Calculated properties

r2SCAN+rVV10 gives In₅P₃S₃ (Pmm2) a total spin moment of 0.00 μB per formula unit.
r²SCAN predicts that HgZn₂Ge₃I₁₂ (P1) has a total magnetic moment of 0.00 μB/formula unit.
HSE predicts that LuZnGaO₄ (P2₁/c) has a magnetic moment per formula unit of 0.00 μB.
r²SCAN predicts that Sc₅HfGa₃ (P6₃/mcm) has a magnetic moment of 3.12 μB/formula unit.